Computed values

[PBEsol] Cs2NaSbF6 (Fm-3m): unit cell volume (Z = 4) = 742.6 Å³
[GFN1-xTB (tight binding)] GeW4Se10 (P-3m1): unit cell volume = 282.5 Å³, number of atoms in the cell = 15
[r²SCAN+U] Rb2AgNiF6 (I4/mmm): unit cell volume = 302.2 Å³, number of atoms in the cell = 20
[WC] La2PtAu (R-3m): conventional cell volume (hexagonal axes) = 331.2 Å³, number of atoms in the cell = 12
[r2SCAN] KAlMo2O8 (P-3m1): unit cell volume (12 atoms) = 187.7 Å³
[r2SCAN] CoNi (R-3m): volume of the conventional unit cell (hexagonal axes, 12 atoms) = 127.6 Å³
[rev-vdW-DF2] Nb5Te2 (I4/mmm): unit cell volume (14 atoms) = 292.5 Å³
[r²SCAN+U] K2MnU3O11 (R-3c): cell volume (hexagonal axes) = 1495 Å³, number of atoms in the cell = 102, volume per atom = 14.66 Å³
[vdW-DF2] Be2Cd3SSe4 (Imm2): cell volume = 502.8 Å³, number of atoms in the cell = 20
[r²SCAN+U] Na3Ga2V3O12 (C2/c): cell volume V (80 atoms) = 960.8 Å³
[PBEsol] Y3Co2Zn (P4/mmm): unit cell volume = 115.2 Å³, number of formula units Z = 1
[r²SCAN+rVV10] CuS2 (P-421m): unit cell volume = 108.4 Å³, number of atoms in the cell = 6